Computed values

| compound | symmetry | system | functional | result |
|---|---|---|---|---|
| tetragonal CaPt3P | P4/nmm | - | DFT (r2SCAN) | resistivity times mean free path along worst axis 21.8 ×10⁻¹⁶ Ω m² |
| trigonal GaAlBAs3 | P3m1 | -1.5% biaxial strain parallel to (0001) | DFT (r2SCAN) | lattice constant a 3.751 Å; lattice constant c 9.521 Å; density 4.756 g/cm³; mean distance to the nearest neighbour 2.255 Å; shortest distance from As to its first shell of neighbours 2.080 Å; longest distance from As to its first shell of neighbours 2.439 Å |